Calculated properties

crystal; space group; system; theory; remark; result; experiment
Sc₂ZnGa₃; Fmmm; -; r²SCAN; -; "reflectance dip wavelength 510 nm; R_min at the reflectivity dip 49 %"; -
CsNa(SH)₂; I4/m; -; r²SCAN; -; "in-plane (ab) electron effective mass 0.41 m0; effective electron mass in the c direction 0.40 m0"; -
CsDyCdSe₃; Cmcm; -; r2SCAN+rVV10; -; "avg. Bader charge (Cs) 0.81 e; avg. Bader charge (Dy) 1.90 e; avg. Bader charge (Cd) 0.65 e; avg. Bader charge (Se) -1.12 e"; -
InSb2Te; P4/mmm; -; r2SCAN+rVV10; -; volume 29.2 Å^3/atom; -
bixbyite-type aluminium oxide; -; -; r²SCAN; -; "ion-clamped dielectric constant 3.04; ionic part of the relative permittivity 6.49; index of refraction (n) 1.74; birefringence 0.000; reflectance in the transparent region below the gap 0.073; optical polarizability 4.23 Å³ per formula unit"; "Al2O3 (corundum, R-3c): size of the birefringence 0.008 (ruby and sapphire varieties); Al2O3 (phase not stated): electronic permittivity 3.1 (square of refractive index), refractive index 1.761 (at 589 nm)"
cubic scandium(III) oxide; Ia3̄; 600 K; r²SCAN; -; "phonon thermal conductivity (κ_ph) 7.0 W/(m K); lattice thermal conductivity κ_l in the absence of isotopic disorder 7.0 W/(m K); lattice thermal conductivity of a polycrystal with 100 nm grains 5.3 W/(m K); lattice thermal diffusivity 2.2 mm²/s; ρc_v 3.23 MJ/(m³ K); heat-capacity-weighted anharmonic phonon linewidth as a percentage of frequency 2.8"; -
Ni₅Ga; C2/m; -; r2SCAN+SOC; -; "magnetic hardness parameter κ 2.03; theoretical maximum energy product 36 kJ/m³; net spin magnetization 0.42 T"; -
Sc₄Ru₂Cu; R3̄m; -; r²SCAN; -; "reflectivity (450 nm) 50 %; reflectivity (550 nm) 55 %; reflectivity (633 nm) 60 %; reflectivity (650 nm) 60 %"; -
MnCuAuGa; F4̄3m; -; r2SCAN+SOC; -; "Mn orbital moment for magnetization along the a axis 0.003 Bohr magnetons; Cu orbital moment for magnetization along the a axis 0.003 Bohr magnetons; Au orbital moment for magnetization along the a axis 0.023 Bohr magnetons"; -
Cu₃Zn; Imm2; -; r²SCAN; -; density of states at the Fermi level 0.26 per eV per atom; -
Ba₂Fe₂OS₂F₂; I4/mmm; -; r²SCAN; -; "E_hull 39 meV atom⁻¹; mass density 5.17 g/cm³"; -
C₇H₄S₃; C2/c; -; r2SCAN+rVV10; -; splitting of the top two valence bands 0.00 eV; -
LiCrP₂S₆; C2/c; -; r2SCAN+rVV10; -; K_0 26 GPa; -
Y₂Cu₇Al₁₂; P3̄; -; r²SCAN; -; "4d-projected electron count per Y site in the occupied bands 2.2; Y 4d-band center vs. E_F (occupied states) -2.54 eV; 3d-projected electron count per Cu site in the occupied bands 9.7; Cu 3d-band center vs. E_F (occupied states) -4.09 eV; 3p-projected electron count per Al site in the occupied bands 2.4; Al 3p-band center vs. E_F (occupied states) -3.77 eV"; -
La₅Zn₂Si; I4/mcm; -; r²SCAN; -; "nearest-neighbour Zn–Zn distance 2.96 Å; nearest-neighbour La–La distance 3.15 Å; minimum lanthanum–silicon bond distance d_min 3.21 Å"; -
PbHfSe3; Pm-3m; -; PBEsol; -; formation enthalpy -0.67 eV atom⁻¹; -
ScMgIn; P63/mmc; -; r²SCAN; -; "ħω_p 3.59 eV; Fermi velocity v_F (rms) 3.98 ×10⁵ m/s; electrical resistivity times electron MFP 16.9 ×10⁻¹⁶ Ω m²; minimum plasma energy ħω_p 3.46 eV; max. plasma freq. 3.85 eV; product of resistivity and electron mean free path along the most favourable axis 14.5 ×10⁻¹⁶ Ω m²"; -
YCr₆Si₆; Amm2; -; r²SCAN; -; "C44 89.2 GPa; C55 122 GPa; C66 121 GPa"; -
Hf₂ZrS₆; C2/m; 300 K; r2SCAN+rVV10; -; "median mean free path (MFP) of heat-conducting phonons 120 nm; median group velocity v_g of the heat carriers 3.1 km/s; median relaxation time τ of the heat carriers 44 ps"; -
FeS; P63/mmc; -; PBEsol; -; formation enthalpy -0.42 eV atom⁻¹; FeS (troilite, P-62c): formation enthalpy -100 kJ/mol (298.15 K)
BaCu₂HfSe₄; I222; -; HSE06; -; calculated energy gap 2.01 eV; -
corundum-type Mg₄Ta₂O₉; P3̄c1; W_Ta center; HSE06; further charges may be stable; "(+/0) thermodynamic transition level above the valence band edge 4.10 eV; (+/0) thermodynamic transition level below the conduction band edge 1.94 eV; (0/-) thermodynamic transition level above the valence band edge 5.14 eV; (0/-) thermodynamic transition level below the conduction band edge 0.90 eV; (-/2-) thermodynamic transition level above the valence band edge 5.46 eV; (-/2-) thermodynamic transition level below the conduction band edge 0.59 eV"; -
Ni₄AuSe₈; F4̄3m; -; r²SCAN; -; "mean atoms-in-molecules (AIM) basin volume for Ni 10.6 Å³; mean atoms-in-molecules (AIM) basin volume for Au 25.3 Å³; mean atoms-in-molecules (AIM) basin volume for Se 24.2 Å³"; -
kotoite-type trinickel diborate; -; -; r2SCAN+U; -; "shear modulus μ 82.8 GPa; E 213 GPa; Poisson's ratio ν 0.29; mass density 4.86 g/cm³; incompressibility K 166 GPa; universal anisotropy 0.24"; -
Mo in Cu; -; -; r²SCAN; -; "concentration derivative of the stacking fault energy 0.808 mJ/m² per at.%; stacking-fault formation energy per unit area in the pure metal 51.1 mJ/m²; ΔV per solute atom 5.63 Å³"; -
nickel ditelluride (110); Pa3̄; NiTe-terminated, with Te beneath and, on the other side, Te-terminated, with NiTe beneath; r²SCAN; -; "average surface formation energy 0.40 J/m2; mean tensile surface stress τ (in-plane average) 0.9 N/m"; -
delafossite LaCuO₂; -; (Cu_La + La_Cu) defect complex, charge: 0; r²SCAN; ends as another defect, in which an exchanged atom lies far from the site that it was given; energy cost of swapping two nearby atoms 3.77 eV; -
Mo₅O₁₂; Ia3̄d; -; r2SCAN+U; -; "maximum magnetic moment on an individual atom 1.68 Bohr magnetons; magnetic polarization J 0.00 T; energy of the lowest non-ferromagnetic order relative to the ferromagnetic state -11 meV per magnetic atom"; -
Cr₂MnFe; Pmmm; -; r²SCAN; -; "magnetic polarization J 0.71 T; Fermi-level spin polarization 87 %"; -
Ba₂BiRuO₆; P6₃/mmc; -; r²SCAN; -; energy separation to the next valence band of the same spin 0.00 eV; -
CaZnSi₃O₈; P1̄; -; HSE06; -; "calculated minimum vertical gap between the valence and conduction bands 6.08 eV; calculated E_g^SOC 6.08 eV"; -
yavapaiite-type BaGe(PO₄)₂; C2/m; C_O center, Wyckoff 8j, x = 0.02, y = 0.25, z = 0.32; r2SCAN with HSE06 band edges; further charges may be stable; "zero-phonon line for hole capture in charge state -1 3.59 eV; lattice relaxation energy for hole capture by the -1 charge state 1.30 eV; avg. phonon energy (h⁺ capture at q = -1) 74 meV; lower bound on the Huang–Rhys factor S for hole capture in charge state -1 17.6; emission peak energy for radiative hole capture in charge state -1 2.29 eV"; -